When Cu2Ba3Cs2Sb2S10 (C2/m) is calculated with r2SCAN+rVV10 shifted to the HSE06 gap, the theoretical absorption edge offset above E_g is 0.07 eV, the optical absorption edge at 10 μm⁻¹ (direct transitions only) is 2.84 eV, the direct contribution to the absorption coefficient at 589 nm is 0.00 per μm and the theoretical maximum power conversion efficiency of a 0.5 μm thick solar cell from direct absorption is 12.1 %.
We ran r2SCAN shifted to the HSE06 gap on NpPa3Cs2O12 (R-3m) and found that its theoretical absorption edge offset above E_g is 0.93 eV, its optical absorption edge at 10 μm⁻¹ (direct transitions only) is 3.81 eV, its direct contribution to the absorption coefficient at 589 nm is 0.00 per μm and its theoretical maximum power conversion efficiency of a 0.5 μm thick solar cell from direct absorption is 0.8 %.